formula & symmetry & system & theory & remark & γ [mJ/(mol K²)] & expt. \\
\hline
Ni$_2$HfSi$_2$ & I4/mmm & - & PBEsol+DMFT & - & 5.790 & - \\
Co$_2$CaO$_6$ & P$\bar{3}$1m & +2.25% axial strain along [11$\bar{2}$0] at fixed cross-section & PBEsol+DMFT & - & 92.07 & - \\
Fe$_3$Y$_2$Si & P6$_3$/mmc & - & PBEsol+DMFT & - & 121.68 & - \\
ScIrRhSi2 & I-4m2, No. 119 & - & PBEsol+DMFT & - & 5.230 & - \\
Ir$_3$Co$_4$Ti & I4/mmm & 9 GPa & PBEsol+DMFT & - & 90.24 & - \\
Co4NiPt4Cu & Cm & at 6 GPa & PBEsol+DMFT & - & 172.9 & - \\
ZnCo$_3$Ca$_2$ & R$\bar{3}$m & - & PBEsol+DMFT & - & 118.44 & - \\
body-centered cubic Nb & - & under biaxial strain of +1% in the (001) plane & PBEsol+DMFT & - & 3.966 & unstrained Nb (bcc, Im-3m): Sommerfeld coefficient 7.79 mJ/(mol K²) \\
WCo$_2$Si$_2$ & Fmmm & - & PBEsol+DMFT & - & 10.180 & - \\
Ta$_5$NbC$_6$ & P$\bar{3}$m1 & - & PBEsol+DMFT & - & 8.52 & - \\
AgTi & Pmma & under biaxial strain of +1.2% in the (010) plane & PBEsol+DMFT & - & 12.308 & - \\
NiCaSi$_2$ & Cmcm & (001) surface plane, 5.8-Å-thick slab & PBEsol+DMFT & - & 6.856 & - \\
Rh$_2$Sc$_3$ & P$\bar{3}$m1 & - & PBEsol+DMFT & - & 8.430 & - \\
InAgTi & - & (11$\bar{2}$0)-oriented slab, thickness ~9 Å, Mg replacing the outermost Ag atoms & PBEsol+DMFT & - & 12.861 & - \\
RuCaC & P4/nmm & - & PBEsol+DMFT & - & 3.279 & - \\
RhPt & R$\bar{3}$m & - & PBEsol+DMFT & - & 9.086 & - \\
Ga$_3$Co$_6$Nb$_2$Ta & Immm & - & PBEsol+DMFT & - & 78.54 & - \\
CaV2O4 & Cmcm & - & PBEsol+DMFT & not the ground state & 36.617 & - \\
SnMoO$_2$ & P3m1 & - & PBEsol+DMFT & - & 4.340 & - \\
ZrNbAl4 & F-43m & - & PBEsol+DMFT & - & 5.004 & - \\
Fe3In4 & C2/m & at 16 GPa & PBEsol+DMFT & - & 85.12 & - \\
CuPdS$_2$ & Pmna & at the lattice parameters of PtCuS$_2$ & PBEsol+DMFT & - & 2.588 & - \\
NiInSb & F$\bar{4}$3m & (110) surface plane, 8.7-Å-thick slab & PBEsol+DMFT & - & 3.072 & - \\
Pt$_2$NiCo$_4$Ru & R$\bar{3}$m & - & PBEsol+DMFT & - & 255.12 & - \\